Computed values

crystal  space group  method  absorption cross section per unit volume of a small sphere in water from 400 to 700 nm [μm²/μm³]  absorption cross section per unit volume of a small sphere in water from 700 to 1350 nm [μm²/μm³]
Zn3Ir2Sr3  Cmcm  r²SCAN  18  5.7
Sn4Ag3PtBa2  P-4m2  r²SCAN  25  6.3
InAu6La  Pmm2  r²SCAN  24  3.5
La4AuSe2S  P2/m  r2SCAN+rVV10  26  10
Ga8Cu4Yb  I4/mmm  r²SCAN  8.3  2.6
CoFe3Mo2  P63/mmc  r²SCAN  9.1  3.3
AuAgZr4C2  Amm2  r²SCAN  17  6.2
ordered Sr0.5Ca0.5Zn  Amm2  r²SCAN  49  4.5
Al2ZnCuLa  Imm2  r²SCAN  16  6.2
PtAg4Au  C2/m  r²SCAN  25  4.4
CaMgInSn  Pmmm  r²SCAN  15  3.3
Al2PtMg  Cmcm  r²SCAN  20  4.1
AgPt3Fe2  P4/mmm  r²SCAN  13  4.8
ZnZrGe2  P4/nmm  r²SCAN  11  3.8
Zn4AgBa2Ge3  P-4m2  r²SCAN  13  5.7
In2PtRhBa  P4/nmm  r²SCAN  24  5.4